According to r2SCAN+rVV10, C32H34N2O2Te2 (space group P-1, no. 2) has a unit-cell volume of 658.8 Å³ and a number of formula units Z of 1. According to r2SCANh, chalcopyrite CuBSe2 has a cell volume of 269.6 Å³, a number of atoms in the cell of 16 and a volume per atom of 16.85 Å³. According to MACE-MPA-0 (machine-learned potential), CaMgF4 (space group P4/mmm) has a unit cell volume (Z = 1) of 73.46 Å³. At the r2SCAN meta-GGA level, Al3Ga3N5As (space group P3m1, no. 156) shows a unit cell volume of 156.7 Å³ and a number of formula units Z of 1.